Calculated properties

## TlLiCs2Cl6 (space group Fm-3m), biaxially strained by +0.5% in the (001) plane
DFT-r2SCAN results
lowest Γ-point phonon frequency excluding acoustic modes (imaginary reported as negative): 47.86 1/cm
mean clamped-ion dielectric constant: 3.180
n∞ (orientational average): 1.783

## PbInO3 (space group P-31m)
DFT-PBEsol results
lowest Γ-point phonon frequency excluding acoustic modes (imaginary reported as negative): 32.33 1/cm

## LiRb2AsF6 (space group Fm-3m)
DFT-PBEsol results
remark: doubtful: two programs disagree under PBEsol
lowest Γ-point phonon frequency excluding acoustic modes (imaginary reported as negative): -88.65 1/cm

## BaAuIn3 (space group I4mm), +2% biaxial strain in the (110) plane
DFT-r2SCAN results
lowest Γ-point phonon frequency excluding acoustic modes (imaginary reported as negative): 44.52 1/cm